Simulation summary

* Ba$_2$Ru$_3$O$_{10}$ in C2/m, monoclinic, 600 K: r2SCAN cubic anharmonicity of the forces at classical thermal amplitudes as a percentage of the harmonic term 24, 100 × τ$_{4ph}$⁻¹/τ$_{total}$⁻¹ for heat-carrying modes 20, coherences' conductivity κ$_C$ as a percentage of total lattice thermal conductivity 51
* MgVSi$_2$O$_6$ in C2/c, monoclinic, 600 K: r²SCAN+U cubic anharmonicity of the forces at classical thermal amplitudes as a percentage of the harmonic term 18, 100 × τ$_{4ph}$⁻¹/τ$_{total}$⁻¹ for heat-carrying modes 15, coherences' conductivity κ$_C$ as a percentage of total lattice thermal conductivity 19
* NaNbS6 in Cc, at 300 K: r2SCAN cubic anharmonicity of the forces at classical thermal amplitudes as a percentage of the harmonic term 17, 100 × τ$_{4ph}$⁻¹/τ$_{total}$⁻¹ for heat-carrying modes 17, coherences' conductivity κ$_C$ as a percentage of total lattice thermal conductivity 15
* natrotantite (Na$_2$Ta$_4$O$_{11}$), 300 K: r2SCAN cubic anharmonicity of the forces at classical thermal amplitudes as a percentage of the harmonic term 13, 100 × τ$_{4ph}$⁻¹/τ$_{total}$⁻¹ for heat-carrying modes 24, coherences' conductivity κ$_C$ as a percentage of total lattice thermal conductivity 39
* Y$_2$TiVO$_6$ in P2$_1$/c, monoclinic, 300 K: r²SCAN+U cubic anharmonicity of the forces at classical thermal amplitudes as a percentage of the harmonic term 15, 100 × τ$_{4ph}$⁻¹/τ$_{total}$⁻¹ for heat-carrying modes 7, coherences' conductivity κ$_C$ as a percentage of total lattice thermal conductivity 9
* cubic Pb₂NdAl₃O₈ in #224, at 300 K: r2SCAN cubic anharmonicity of the forces at classical thermal amplitudes as a percentage of the harmonic term 15, 100 × τ$_{4ph}$⁻¹/τ$_{total}$⁻¹ for heat-carrying modes 14, coherences' conductivity κ$_C$ as a percentage of total lattice thermal conductivity 53
* Li3As in P63/mmc, at 300 K: r2SCAN cubic anharmonicity of the forces at classical thermal amplitudes as a percentage of the harmonic term 21, 100 × τ$_{4ph}$⁻¹/τ$_{total}$⁻¹ for heat-carrying modes 11, coherences' conductivity κ$_C$ as a percentage of total lattice thermal conductivity 11
* ZrTaVO$_6$ in P4$_2$nm, tetragonal, 600 K: r²SCAN+U cubic anharmonicity of the forces at classical thermal amplitudes as a percentage of the harmonic term 21, 100 × τ$_{4ph}$⁻¹/τ$_{total}$⁻¹ for heat-carrying modes 13, coherences' conductivity κ$_C$ as a percentage of total lattice thermal conductivity 24
* KCaBr3 in Pnma, at 300 K: r²SCAN+rVV10 cubic anharmonicity of the forces at classical thermal amplitudes as a percentage of the harmonic term 28, 100 × τ$_{4ph}$⁻¹/τ$_{total}$⁻¹ for heat-carrying modes 25, coherences' conductivity κ$_C$ as a percentage of total lattice thermal conductivity 35
* RbPt2S3 in R-3m, at 300 K: r2SCAN cubic anharmonicity of the forces at classical thermal amplitudes as a percentage of the harmonic term 16, 100 × τ$_{4ph}$⁻¹/τ$_{total}$⁻¹ for heat-carrying modes 13, coherences' conductivity κ$_C$ as a percentage of total lattice thermal conductivity 5
* MgPt$_3$(SO$_4$)$_6$ in R3, rhombohedral, 300 K: r2SCAN cubic anharmonicity of the forces at classical thermal amplitudes as a percentage of the harmonic term 13
* AuSe$_2$O$_5$ in C2/c, monoclinic, 300 K: r²SCAN+rVV10 cubic anharmonicity of the forces at classical thermal amplitudes as a percentage of the harmonic term 16, 100 × τ$_{4ph}$⁻¹/τ$_{total}$⁻¹ for heat-carrying modes 8, coherences' conductivity κ$_C$ as a percentage of total lattice thermal conductivity 8
* Sm$_2$SCl$_4$ in C2/c, monoclinic, 300 K: r2SCAN cubic anharmonicity of the forces at classical thermal amplitudes as a percentage of the harmonic term 18, 100 × τ$_{4ph}$⁻¹/τ$_{total}$⁻¹ for heat-carrying modes 14, coherences' conductivity κ$_C$ as a percentage of total lattice thermal conductivity 18
* CsZn4(BO3)3 in P2/c, at 300 K: r2SCAN cubic anharmonicity of the forces at classical thermal amplitudes as a percentage of the harmonic term 16, 100 × τ$_{4ph}$⁻¹/τ$_{total}$⁻¹ for heat-carrying modes 21, coherences' conductivity κ$_C$ as a percentage of total lattice thermal conductivity 18
* K$_2$PbO$_3$ in Cmc2$_1$, orthorhombic, 300 K: r2SCAN cubic anharmonicity of the forces at classical thermal amplitudes as a percentage of the harmonic term 22, 100 × τ$_{4ph}$⁻¹/τ$_{total}$⁻¹ for heat-carrying modes 15, coherences' conductivity κ$_C$ as a percentage of total lattice thermal conductivity 15
* GdCuO$_2$ in R-3m, rhombohedral, 600 K: r2SCAN cubic anharmonicity of the forces at classical thermal amplitudes as a percentage of the harmonic term 28, 100 × τ$_{4ph}$⁻¹/τ$_{total}$⁻¹ for heat-carrying modes 25, coherences' conductivity κ$_C$ as a percentage of total lattice thermal conductivity 3
* CaBi$_2$O$_6$ in P-31m, trigonal, 600 K: r2SCAN cubic anharmonicity of the forces at classical thermal amplitudes as a percentage of the harmonic term 21, 100 × τ$_{4ph}$⁻¹/τ$_{total}$⁻¹ for heat-carrying modes 8, coherences' conductivity κ$_C$ as a percentage of total lattice thermal conductivity 9
* Be2SeS in P-4m2, at 300 K: r2SCAN cubic anharmonicity of the forces at classical thermal amplitudes as a percentage of the harmonic term 16, 100 × τ$_{4ph}$⁻¹/τ$_{total}$⁻¹ for heat-carrying modes 4, coherences' conductivity κ$_C$ as a percentage of total lattice thermal conductivity 0.00
* Co2FeO4 in Imma, at 300 K: r²SCAN+U cubic anharmonicity of the forces at classical thermal amplitudes as a percentage of the harmonic term 16, 100 × τ$_{4ph}$⁻¹/τ$_{total}$⁻¹ for heat-carrying modes 4, coherences' conductivity κ$_C$ as a percentage of total lattice thermal conductivity 1
* AlCrS3 in Cmc21, at 300 K: r²SCAN+rVV10 cubic anharmonicity of the forces at classical thermal amplitudes as a percentage of the harmonic term 15, 100 × τ$_{4ph}$⁻¹/τ$_{total}$⁻¹ for heat-carrying modes 4, coherences' conductivity κ$_C$ as a percentage of total lattice thermal conductivity 0.00
* BaErCuSe$_3$ in Cmcm, orthorhombic, 600 K: r²SCAN+rVV10 cubic anharmonicity of the forces at classical thermal amplitudes as a percentage of the harmonic term 28, 100 × τ$_{4ph}$⁻¹/τ$_{total}$⁻¹ for heat-carrying modes 16, coherences' conductivity κ$_C$ as a percentage of total lattice thermal conductivity 13
* CuZnP$_2$O$_7$ in P-1, triclinic, 300 K: r2SCAN cubic anharmonicity of the forces at classical thermal amplitudes as a percentage of the harmonic term 13, 100 × τ$_{4ph}$⁻¹/τ$_{total}$⁻¹ for heat-carrying modes 10, coherences' conductivity κ$_C$ as a percentage of total lattice thermal conductivity 9
* TiS$_3$ in P2$_1$/m, monoclinic, 600 K: r²SCAN+rVV10 cubic anharmonicity of the forces at classical thermal amplitudes as a percentage of the harmonic term 24, 100 × τ$_{4ph}$⁻¹/τ$_{total}$⁻¹ for heat-carrying modes 17, coherences' conductivity κ$_C$ as a percentage of total lattice thermal conductivity 7
* Sr$_3$V(BO$_3$)$_3$ in R-3, rhombohedral, 300 K: r²SCAN+U cubic anharmonicity of the forces at classical thermal amplitudes as a percentage of the harmonic term 13, 100 × τ$_{4ph}$⁻¹/τ$_{total}$⁻¹ for heat-carrying modes 5, coherences' conductivity κ$_C$ as a percentage of total lattice thermal conductivity 21
* wurtz-stannite Cu$_2$FeSiS$_4$, 600 K: r2SCAN cubic anharmonicity of the forces at classical thermal amplitudes as a percentage of the harmonic term 29, 100 × τ$_{4ph}$⁻¹/τ$_{total}$⁻¹ for heat-carrying modes 20, coherences' conductivity κ$_C$ as a percentage of total lattice thermal conductivity 8
* Mg(VO)$_2$(PO$_4$)$_2$ in C2/m, monoclinic, 600 K: r²SCAN+U cubic anharmonicity of the forces at classical thermal amplitudes as a percentage of the harmonic term 19, 100 × τ$_{4ph}$⁻¹/τ$_{total}$⁻¹ for heat-carrying modes 25, coherences' conductivity κ$_C$ as a percentage of total lattice thermal conductivity 15
* Ce$_2$CdO$_2$Se$_2$ in P4$_2$/nmc, tetragonal, 300 K: r2SCAN cubic anharmonicity of the forces at classical thermal amplitudes as a percentage of the harmonic term 19, 100 × τ$_{4ph}$⁻¹/τ$_{total}$⁻¹ for heat-carrying modes 8, coherences' conductivity κ$_C$ as a percentage of total lattice thermal conductivity 4
* B20 PtAl in P213, at 600 K: r2SCAN cubic anharmonicity of the forces at classical thermal amplitudes as a percentage of the harmonic term 24, 100 × τ$_{4ph}$⁻¹/τ$_{total}$⁻¹ for heat-carrying modes 20, coherences' conductivity κ$_C$ as a percentage of total lattice thermal conductivity 5
* InCrF$_6$ in R-3, rhombohedral, 300 K: r²SCAN+U cubic anharmonicity of the forces at classical thermal amplitudes as a percentage of the harmonic term 19, 100 × τ$_{4ph}$⁻¹/τ$_{total}$⁻¹ for heat-carrying modes 11, coherences' conductivity κ$_C$ as a percentage of total lattice thermal conductivity 5
* trirutile Al$_2$TeO$_6$, 600 K: r2SCAN cubic anharmonicity of the forces at classical thermal amplitudes as a percentage of the harmonic term 16, 100 × τ$_{4ph}$⁻¹/τ$_{total}$⁻¹ for heat-carrying modes 4, coherences' conductivity κ$_C$ as a percentage of total lattice thermal conductivity 5
* ZnBeSe2 in P-4m2, at 300 K: r2SCAN cubic anharmonicity of the forces at classical thermal amplitudes as a percentage of the harmonic term 17, 100 × τ$_{4ph}$⁻¹/τ$_{total}$⁻¹ for heat-carrying modes 9, coherences' conductivity κ$_C$ as a percentage of total lattice thermal conductivity 0.00
* SnGe7Te8 in R3m, at 300 K: r²SCAN+rVV10 cubic anharmonicity of the forces at classical thermal amplitudes as a percentage of the harmonic term 23, 100 × τ$_{4ph}$⁻¹/τ$_{total}$⁻¹ for heat-carrying modes 12